We ran EAM (force field) on Ni₂Pt₃CoFe₂ (R3m) and found that its unit cell volume (hexagonal axes, 24 atoms) is 301.1 Å³.
We ran r2SCAN on AgLiTe (F4̄3m) and found that its unit cell volume (Z = 4) is 287.9 Å³.
We ran r2SCAN on Zr6PdSn2 (P-62m) and found that its unit cell volume (9 atoms) is 198.9 Å³.
When In₃PdRh₂Mg₃ (P6̄2m) is calculated with HISS, the unit cell volume (Z = 1) is 157.7 Å³ and the volume per atom is 17.52 Å³.
When 12R-PbI₂ (R3̄m) is calculated with r2SCAN+rVV10, the unit cell volume (hexagonal axes) is 764.5 Å³ and the number of atoms in the cell is 18.
We ran rigid-ion Morse (force field) on cubic BaSnO3 (Pm-3m) and found that its unit cell volume (5 atoms) is 70.20 Å³.
When AlTi (Pnma) is calculated with r2SCAN, the unit cell volume (Z = 4) is 128.4 Å³.
When TaS (P6̄m2) is calculated with r2SCAN, the unit cell volume (2 atoms) is 30.68 Å³.
When GaInY₂N₄ (R3m) is calculated with PET-OMat-S+D3(BJ) (machine-learned potential), the unit cell volume (hexagonal axes) is 306.0 Å³ and the number of formula units Z is 3.
When InSbSeTe₂ (R3m) is calculated with vdW-DF-C09, the unit cell volume (hexagonal axes) is 446.9 Å³, the number of formula units Z is 3 and the volume per atom is 29.79 Å³.
We ran PBEsol on CdP₂ (P6₃/mmc) and found that its unit cell volume (Z = 2) is 123.2 Å³.
When Co3O4 (Fd-3m) is calculated with r2SCAN, the unit cell volume (56 atoms) is 521.9 Å³.
We ran r2SCAN on Ni₈Ge₂As (Immm) and found that its unit cell volume (22 atoms) is 255.2 Å³.
We ran PBEsol on Cu₃La₂Sr₄Ba₆O₆N₆ (Fmmm) and found that its unit cell volume is 2051 Å³, its number of formula units Z is 4 and its volume per atom is 18.99 Å³.
When VRh (P2/m) is calculated with PBEsol, the unit cell volume (6 atoms) is 79.04 Å³ and the volume per atom is 13.17 Å³.
When HgFe₄Sb₁₂ (Im3̄) is calculated with r2SCAN, the unit cell volume (34 atoms) is 793.9 Å³ and the volume per atom is 23.35 Å³.
When NiRh₃ (Fmmm) is calculated with r2SCAN+rVV10, the unit cell volume (16 atoms) is 207.0 Å³.
When CoPd3Ge4 (Pm) is calculated with r2SCAN, the unit cell volume is 122.8 Å³, the number of formula units Z is 1 and the volume per atom is 15.35 Å³.
When TiSi₂C₃ (P3m1) is calculated with PET-OMAD-S (machine-learned potential), the unit cell volume (Z = 1) is 67.26 Å³.
We ran PBEsol on PtLa₂Ge₂ (I4₁md) and found that its unit cell volume is 957.6 Å³ and its number of atoms in the cell is 40.
When ZnFe₂ (Cmcm) is calculated with r2SCAN, the unit cell volume (Z = 4) is 147.7 Å³.
When zinc blende SiGe is calculated with GFN1-xTB (tight binding), the unit cell volume is 185.1 Å³ and the number of atoms in the cell is 8.
We ran PBEsol on SnS (P6̄m2) and found that its unit cell volume (2 atoms) is 46.45 Å³.
We ran PBEsol on 3C-SiC (F4̄3m) and found that its unit cell volume is 83.28 Å³ and its number of atoms in the cell is 8.
When SnGeO₄ (Cmmm) is calculated with PBEsol, the unit cell volume (12 atoms) is 129.5 Å³.
We ran EAM (force field) on Cu₇Pt₂ (P3̄1m) and found that its unit cell volume is 107.4 Å³ and its number of formula units Z is 1.
When AgCoBa₂C (P4/mmm) is calculated with PBEsol, the unit cell volume (5 atoms) is 119.4 Å³.
When Na₂CsSb (Fm3̄m) is calculated with HSEsol, the unit cell volume (Z = 4) is 507.3 Å³ and the volume per atom is 31.71 Å³.
We ran PET-OMAD-S (machine-learned potential) on SnGe₅Si₂ (R3m) and found that its unit cell volume (hexagonal axes) is 559.7 Å³ and its number of atoms in the cell is 24.
We ran r2SCAN on Ga₂In₂MgBa (P3̄m1) and found that its unit cell volume (Z = 1) is 156.8 Å³.
We ran MACE-MPA-0 (machine-learned potential) on CsSi (I4₁/acd) and found that its unit cell volume is 2514 Å³ and its number of formula units Z is 32.
We ran SevenNet-0 (machine-learned potential) on SnNi₂Ba₂ (C2/c) and found that its unit cell volume is 533.5 Å³, its number of atoms in the cell is 20 and its volume per atom is 26.67 Å³.